According to r²SCAN, Rh4PdBe5 (P4/mmm, #123) has an energy of formation of -0.65 eV per atom.

According to r²SCAN, Dy7Co4InGe12 (P4/m, #83) has an energy of formation of -0.69 eV per atom.

According to r²SCAN, Ti2Si3As (I-4m2, #119) has an energy of formation of -0.56 eV per atom.

According to r²SCAN, CrFeAs (P-62m) has an energy of formation of -0.14 eV per atom.

At the HSE level, CuHg2GaS4 (I-42m, #121) shows an energy of formation of -0.48 eV per atom.

At the r²SCAN+rVV10 level, AgCu2I4 (P-42m) shows an energy of formation of -0.20 eV per atom.

According to r²SCAN, CaNbNO2 (P4mm, #99) has an energy of formation of -2.54 eV per atom.

According to r²SCAN, Zr4LiC2Bi (P-6m2, #187) has an energy of formation of -0.60 eV per atom.